Computed values

| Compound | Space group | Functional | Remark | Theoretical energy band gap [eV] |
|---|---|---|---|---|
| rhombohedral O$_{24}$P$_{6}$Sb$_{3}$Ti | R3 | HSE06 | - | 1.24 |
| tetragonal InPd$_{4}$Sn$_{3}$Sr$_{2}$ | P$\bar{4}$m2 | r²SCAN | - | 0.00 |
| monoclinic Br$_{4}$Cl$_{2}$TiTl$_{2}$ | C2/m | HISS+SOC | - | 3.08 |
| tetragonal AlF$_{5}$Tl$_{2}$ | P4/mmm | DD-RSH-CAM with spin-orbit coupling | - | 6.45 |
| monoclinic B$_{5}$CoNdO$_{10}$ | P2$_{1}$/c | HSE06 | 4f levels left out | 5.06 |
| orthorhombic AlCrMgO$_{4}$ | Imma | HSE06 | - | 5.22 |
| cubic F$_{3}$MnRb | - | HSE06 | - | 5.48 |
| trigonal Bi$_{2}$Li$_{3}$Pr | P$\bar{3}$m1 | HSE06 | 4f levels left out | 0.00 |